Computed values

| formula | space group | functional | result |
|---|---|---|---|
| orthorhombic Ti2Ge3Si | Pmma | r2SCAN meta-GGA | Eliashberg coupling constant λ 0.19; relative contribution of the three lowest phonon branches to λ 10 %; SC transition temperature (Tc) 0.00 K; anisotropic Tc 0.00 K; electronic specific heat coefficient γ including electron-phonon enhancement 4.2 mJ/(K² mol of formula units); N(EF) for both spins 0.25 per eV per atom |
| orthorhombic HfTi3N4 | Cmmm | PBEsol + spin-orbit coupling | Eliashberg coupling constant λ 0.70; relative contribution of the three lowest phonon branches to λ 16 %; SC transition temperature (Tc) 9.1 K; anisotropic Tc 9.5 K; McMillan Tc 10 K; Allen–Dynes Tc 10 K |